Simulation summary

According to HSE06 hybrid DFT, orthorhombic PtZn7Ag (Fmm2) has a cell volume V (36 atoms) of 536.7 Å³.
According to PET-OMat-S (machine-learned potential), Eu2SeTe (Pmmn) has a volume of the unit cell of 255.9 Å³ and a number of formula units Z of 2.
At the DFT (PBEsol) level, LiOsAl2 (P4/mmm) shows a conventional cell volume of 55.60 Å³ and a number of formula units Z of 1.
At the HSE06 hybrid DFT level, tetragonal Ga7AsSb6 (I-4m2) shows a unit cell volume (Z = 2) of 785.0 Å³ and a volume per atom of 28.03 Å³.
According to r2SCAN meta-GGA, trigonal CsNi3ScHf2Te6 (P31m) has a conventional cell volume (Z = 1) of 438.8 Å³ and a volume per atom of 33.75 Å³.
At the r2SCAN+U level, orthorhombic CaFeScO4 (Pmc2_1) shows a unit cell volume of 313.9 Å³, a number of formula units Z of 4 and a volume per atom of 11.21 Å³.
According to r2SCAN+U, Mg2MnGeO6 (R-3) has a unit cell volume (hexagonal axes) of 580.8 Å³ and a number of formula units Z of 6.
At the MACE-MPA-0 (machine-learned potential) level, orthorhombic GeSn3 (Cmme) shows a unit cell volume (16 atoms) of 551.2 Å³ and a volume per atom of 34.45 Å³.
At the HSE06 hybrid DFT level, cubic SrPo (Fm-3m) shows a unit cell volume of 321.6 Å³ and a number of formula units Z of 4.
According to SevenNet-l3i5 (machine-learned potential), orthorhombic CaAuAs (Cmcm) has a volume of the unit cell (12 atoms) of 276.6 Å³ and a volume per atom of 23.05 Å³.
According to r2SCAN meta-GGA, Ag7In (Pmmm) has a unit-cell volume (8 atoms) of 143.4 Å³.
According to r2SCAN+rVV10, rhombohedral Y2Rh3Ga (R-3m) has a unit-cell volume (hexagonal axes, Z = 3) of 315.5 Å³.
According to DFT (PBEsol), tetragonal ZrTi2Pd5 (I4/mmm) has a cell volume V of 504.7 Å³ and a number of atoms in the cell of 32.
At the r2SCAN meta-GGA level, Mg2BeGa4Al2Te12 (C2) shows a unit-cell volume of 1320 Å³, a number of atoms in the cell of 42 and a volume per atom of 31.43 Å³.
According to DFT (PBE), tetragonal SnAs2S2Te2 (I-4m2) has a volume of the conventional unit cell of 361.6 Å³ and a number of atoms in the cell of 14.
At the r2SCAN meta-GGA level, rhombohedral GdBiS3 (R3c) shows a volume of the unit cell (hexagonal axes) of 808.2 Å³ and a number of atoms in the cell of 30.
According to r2SCAN meta-GGA, tetragonal MoTi3NbN5 (I4mm) has a unit cell volume (20 atoms) of 198.4 Å³.
At the PET-MAD-S 1.6 (machine-learned potential) level, tetragonal Ga5P2As3 (I-4m2) shows a volume of the conventional unit cell of 434.8 Å³ and a number of formula units Z of 2.
According to MS-PBEl, hexagonal NbRuPd (P6_3/mmc) has a unit cell volume of 91.71 Å³ and a number of atoms in the cell of 6.
At the r2SCAN meta-GGA level, ZrOsInGa4 (P4/mmm) shows a volume of the unit cell (Z = 1) of 125.9 Å³.
According to MACE-MPA-0 (machine-learned potential), monoclinic AlNi (C2/m) has a unit cell volume of 146.8 Å³ and a number of atoms in the cell of 12.
According to PET-OMat-S+D3(BJ) (machine-learned potential), zinc-blende InP has a volume of the unit cell of 204.6 Å³, a number of atoms in the cell of 8 and a volume per atom of 25.57 Å³.
According to PET-MAD-S 1.6 (machine-learned potential), cubic ZrSi (F-43m) has a conventional cell volume of 219.0 Å³, a number of atoms in the cell of 8 and a volume per atom of 27.37 Å³.
According to EAM (force field), orthorhombic TaMo (Cmmm) has a cell volume V of 66.55 Å³ and a number of atoms in the cell of 4.
At the MACE-MPA-0 (machine-learned potential) level, monoclinic BaPd2Sn2 (C2/m) shows a unit cell volume (Z = 2) of 261.7 Å³ and a volume per atom of 26.17 Å³.
At the DFT-LDA level, t-HfO2 shows a unit cell volume of 63.14 Å³ and a number of atoms in the cell of 6.
At the PET-MAD-S 1.6 (machine-learned potential) level, tetragonal LaTiIr2Ga (I-4m2) shows a cell volume V of 193.2 Å³ and a number of formula units Z of 2.
At the r2SCAN meta-GGA level, cubic NbPtGa (F-43m) shows a cell volume (12 atoms) of 219.0 Å³.
At the PET-MAD-S 1.6 (machine-learned potential) level, trigonal Al2NAs (P3m1) shows a volume of the unit cell (Z = 1) of 63.56 Å³.
At the rSCAN level, rock-salt YS shows a volume of the conventional unit cell (8 atoms) of 168.0 Å³ and a volume per atom of 21.00 Å³.
According to r2SCAN+rVV10, triclinic Rb2SnO2 (P-1) has a cell volume (Z = 4) of 478.2 Å³.
At the revPBE0 level, trigonal Mg2Cd4SeTe5 (P3m1) shows a volume of the conventional unit cell of 410.6 Å³ and a number of formula units Z of 1.